[r2SCAN+rVV10] InAlSn3N4 (P3m1): density = 6.19 g/cm³, energy above competing phases = 233 meV/atom, cohesive energy = 4.18 eV/atom, states at Fermi level = 0.21 per eV per atom
[hybrid DFT (HSE06)] Cs3RbMg2Cl8 (P-3m1): computed least direct gap = 6.30 eV, computed band gap with spin-orbit coupling = 6.26 eV
[DFT-PBEsol] B7N5P2 (I-4m2): elastic constant C33 = 600.5 GPa, elastic constant C44 = 309.7 GPa, Poisson's ratio (Hill average) = 0.145, Vickers hardness (empirical estimate) = 40.54 GPa, longitudinal speed of sound in a polycrystal = 13.87 km/s, transverse speed of sound in a polycrystal = 8.937 km/s
[DFT (r2SCAN)] CaBiO2Cl (P21/m): hole mass (at 7° from [101]) = 1.7 m_e, hole mass (along b) = 2.0 m_e, hole mass (at 19° from [10−1]) = 2.8 m_e
[DFT (r2SCAN)] Mn2Ni5Si (Pbam): elastic constant (C11) = 351 GPa, elastic constant (C12) = 77.8 GPa, elastic constant (C13) = 143 GPa, elastic constant (C22) = 340 GPa, elastic constant (C23) = 161 GPa, elastic constant (C33) = 257 GPa
[r2SCAN+U+rVV10] (NH4)2Fe(SO4)2·6H2O (P2_1/c): mean spins with what they induce (Fe) = 4 μB
[DFT (r2SCAN)] NdAlSi2 (P-3m1): volume = 20.8 Å³/atom
[DFT (r2SCAN)] strontium monofluorophosphate (SrPO3F) (P2_1/c): rms displacement along one axis at 298 K (Sr) = 0.090 Å, rms displacement along one axis at 298 K (P) = 0.081 Å, rms displacement along one axis at 298 K (O) = 0.111 Å, rms displacement along one axis at 298 K (F) = 0.118 Å
[hybrid DFT (HSE06)] MoPtZn (P4mm): lowest optical phonon at the zone centre (negative if imaginary) = 68.67 cm⁻¹
[DFT (r2SCAN)] ScCrPd14 (P4/mmm): mean Bader charge (Sc) = 1.66 e, mean Bader charge (Cr) = 1.04 e, mean Bader charge (Pd) = -0.19 e
[HISS+SOC] Nb2SSeTe2 (P3m1), under biaxial strain of +1% in the (0001) plane: computed band gap = 0.00 eV
[hybrid DFT (HSE06)] weberite-type Sm3TaO7 (Cmcm) (remark: 4f levels left out): computed band gap = 5.11 eV
[DFT (r2SCAN)] aluminum vanadate (AlVO4) (Cmcm), T = 600 K: lattice thermal conductivity = 10 W/(m K), isotopically pure lattice thermal conductivity = 10 W/(m K), lattice thermal conductivity in 100 nm grains = 7.7 W/(m K), lattice thermal diffusivity = 2.9 mm²/s, isochoric heat capacity = 3.42 MJ/(m³ K), heat capacity weighted anharmonic linewidth percent of frequency = 2.4
[DFT (r2SCAN)] LuB3O6 (Ibam): electronic permittivity by r2SCAN = 3.10
[DFT (r2SCAN)] barium superoxide (Ba(O2)2) (P2_1/c), (010) surface plane, O termination above O and Ba, from the bulk band edges: surface electron affinity = 4.84 eV
[DFT (r2SCAN)] ErPt2Sn (P6_3/mmc): absorption of a small sphere in water (400 to 700 nm) = 22 μm²/μm³, absorption of a small sphere in water (700 to 1350 nm) = 5.7 μm²/μm³